DFT (r2SCAN) predicts that Pt3In2 with Ga substituted for 2 of the 8 In atoms has a ΔV/V on formation from the elements of -3.91 %, a formation enthalpy of -0.610 eV/atom and a signed distance to the convex hull of competing phases (negative if stable) of -0.020 eV/atom.
r2SCAN+rVV10 predicts that rhombohedral Ba2AuAl in R3m has a hull distance of 53 meV per atom, an energy of cohesion of 3.47 eV per atom, a D(EF) of 0.68 per eV per atom, a bare Sommerfeld coefficient of 6.40 mJ/(mol K²), a crystallographic density Dx of 5.17 g/cm3 and a SOC-corrected formation energy of -0.488 eV per atom.
DFT (r2SCAN) gives orthorhombic Ba11Sr3 in Immm a hull distance of 37 meV per atom, an energy of cohesion of 1.97 eV per atom, a D(EF) of 0.81 per eV per atom, a bare Sommerfeld coefficient of 26.6 mJ/(mol K²) and a crystallographic density Dx of 3.23 g/cm3.
DFT (r2SCAN) predicts that In5As4Sb in I-4m2 has a lowest optical-branch frequency at the BZ center (negative for an imaginary mode) of 39.20 1/cm, a direction-averaged CLTE at room temperature of 4.657 ×10⁻⁶ K⁻¹, a mode-averaged Grüneisen parameter at room temperature of 0.573, a constant-pressure heat capacity at room temperature of 239.1 J/(mol K) and an entropy at 298.15 K of 402.5 J/(mol K).
DFT (r2SCAN) predicts that orthorhombic ScZr5Ru6 in Cmmm has a hull distance of 0.0 meV per atom, an energy of cohesion of 6.59 eV per atom, a D(EF) of 0.23 per eV per atom, a bare Sommerfeld coefficient of 6.6 mJ/(mol K²) and a crystallographic density Dx of 8.93 g/cm3.
DFT (r2SCAN) gives rhombohedral Al4B6O15 in R3 a constant-volume heat capacity (Cv, 50 K) of 18 J/(mol K), a constant-volume heat capacity (Cv, 100 K) of 80 J/(mol K), a constant-volume heat capacity (Cv, 200 K) of 228 J/(mol K), a constant-volume heat capacity (Cv, 298 K) of 338 J/(mol K), a constant-volume heat capacity (Cv, 600 K) of 503 J/(mol K) and a constant-volume heat capacity (Cv, 1000 K) of 572 J/(mol K).
DFT (r2SCAN) gives orthorhombic FeCoB in Fmmm a hull distance of 45 meV per atom, an energy of cohesion of 5.41 eV per atom, a D(EF) of 0.51 per eV per atom, a bare Sommerfeld coefficient of 3.60 mJ/(mol K²) and a crystallographic density Dx of 7.87 g/cm3.
DFT (r2SCAN) predicts that tetragonal ScCr2B2 in I4/mmm has a hull distance of 120 meV per atom, an energy of cohesion of 5.10 eV per atom, a D(EF) of 0.21 per eV per atom, a bare Sommerfeld coefficient of 2.45 mJ/(mol K²) and a crystallographic density Dx of 5.33 g/cm3.
DFT (r2SCAN) predicts that CsCl-type LaIn in Pm-3m (temperature: 1400, phases: both) has an enthalpy of fusion at 1400 K from ab initio molecular dynamics of 35.8 kJ/mol, a crystal-to-liquid volume change at 1400 K from ab initio molecular dynamics of 5.5 %, a liquid density at 1400 K from ab initio molecular dynamics of 6.09 g/cm3, an atomic diffusivity D_avg (melt, 1400 K, AIMD) of 1.5 10⁻⁵ cm²/s, a N(EF) (liquid, 1400 K, AIMD) of 0.93 per eV and atom and an AIMD crystal volume at 1400 K of 32.78 A^3/atom.
DFT (r2SCAN) gives rhombohedral ErAl3 in R-3m a hull distance of 0.0 meV per atom, a D(EF) of 0.28 per eV per atom, a bare Sommerfeld coefficient of 2.60 mJ/(mol K²) and a crystallographic density Dx of 5.51 g/cm3. In experiments on ErAl3 (Pm-3m), the density is 5.498 g/cm³ (X-ray density).
PBEsol+DMFT gives tetragonal PtCo4Al5 in P4/m a Sommerfeld constant of 34.92 mJ/(mol K²).
DFT (r2SCAN) gives the Au3Zn crystal a ΔV/V on formation from the elements of -0.83 %, a formation enthalpy of -58.12 kJ/mol, a signed distance to the convex hull of competing phases (negative if stable) of -15.52 kJ/mol, a modulus of elasticity of 88.900 GPa, a modulus of hydrostatic compression of 143.7 GPa and a shear modulus G of 31.8 GPa.
PBEsol+DMFT gives cubic Nb6PtAg in Pm-3 a Sommerfeld constant of 26.040 mJ/(mol K²).
r2SCAN+rVV10 predicts that Ag3Bi3InSe8 in R-3m has a hull distance of 15 meV per atom, an energy of cohesion of 3.13 eV per atom, a D(EF) of 0.28 per eV per atom, a bare Sommerfeld coefficient of 9.9 mJ/(mol K²), a crystallographic density Dx of 7.52 g/cm3 and a SOC-corrected formation energy of -0.319 eV per atom.
DFT (r2SCAN) gives cubic YPdZn4 in F-43m a hull distance of 92 meV per atom, an energy of cohesion of 2.77 eV per atom, a D(EF) of 0.65 per eV per atom, a bare Sommerfeld coefficient of 9.18 mJ/(mol K²) and a crystallographic density Dx of 7.83 g/cm3.
PET-OMAD-S (machine-learned potential) predicts that cubic VRh3 in Pm-3m has a lowest optical-branch frequency at the BZ center (negative for an imaginary mode) of 137.4 1/cm, a direction-averaged CLTE at room temperature of 8.741 ×10⁻⁶ K⁻¹, a mode-averaged Grüneisen parameter at room temperature of 2.390, a constant-pressure heat capacity at room temperature of 95.04 J/(mol K) and an entropy at 298.15 K of 118.40 J/(mol K).
DFT (r2SCAN) gives Ba2HgGe in Fm-3m a lowest optical-branch frequency at the BZ center (negative for an imaginary mode) of 52.59 1/cm, a direction-averaged CLTE at room temperature of 17.28 ×10⁻⁶ K⁻¹, a mode-averaged Grüneisen parameter at room temperature of 1.347, a constant-pressure heat capacity at room temperature of 101.28 J/(mol K) and an entropy at 298.15 K of 220.08 J/(mol K).
DFT (r2SCAN) gives LaNiSb2 in P4/nmm a hull distance of 43 meV per atom, an energy of cohesion of 4.27 eV per atom, a D(EF) of 0.66 per eV per atom, a bare Sommerfeld coefficient of 6.28 mJ/(mol K²), a crystallographic density Dx of 7.43 g/cm3 and a SOC-corrected formation energy of -0.852 eV per atom.
DFT (r2SCAN) gives Ni2Pd5Pt2 in C2/m a hull distance of 46 meV per atom, an energy of cohesion of 4.59 eV per atom, a D(EF) of 1.05 per eV per atom, a bare Sommerfeld coefficient of 22.14 mJ/(mol K²), a crystallographic density Dx of 13.44 g/cm3 and a SOC-corrected formation energy of -0.016 eV per atom.
DFT (r2SCAN) predicts that filled skutterudite BaOs4Sb12 has a hull distance of 0.0 meV per atom, an energy of cohesion of 4.06 eV per atom, a D(EF) of 0.75 per eV per atom, a bare Sommerfeld coefficient of 30.1 mJ/(mol K²), a crystallographic density Dx of 9.43 g/cm3 and a SOC-corrected formation energy of -0.230 eV per atom. Experimentally, it has a Sommerfeld coefficient of 46.1 mJ/(mol K²) (filled skutterudite, C/T extrapolated to 0 K).
PBEsol+DMFT predicts that cubic ZrNiCu4 in F-43m has a Sommerfeld constant of 4.854 mJ/(mol K²).
DFT (r2SCAN) gives half-Heusler LiAuSb a hull distance of 157 meV per atom, an energy of cohesion of 2.86 eV per atom, a D(EF) of 0.40 per eV per atom, a bare Sommerfeld coefficient of 2.82 mJ/(mol K²), a crystallographic density Dx of 8.35 g/cm3 and a SOC-corrected formation energy of -0.350 eV per atom.
DFT (r2SCAN) gives orthorhombic ZrVP in Pnma a constant-volume heat capacity (Cv, 50 K) of 6.9 J/(mol K), a constant-volume heat capacity (Cv, 100 K) of 29.4 J/(mol K), a constant-volume heat capacity (Cv, 200 K) of 56.1 J/(mol K), a constant-volume heat capacity (Cv, 298 K) of 65.1 J/(mol K), a constant-volume heat capacity (Cv, 600 K) of 72.3 J/(mol K) and a constant-volume heat capacity (Cv, 1000 K) of 73.8 J/(mol K).
PET-MAD, harmonic, at constant volume, on a structure that the potential relaxed and DFT didn't gives trigonal MgSb2SiTe6 in P-3 a lattice specific heat Cv at 298 K (harmonic phonons, ML potential) of 239 J/(mol K).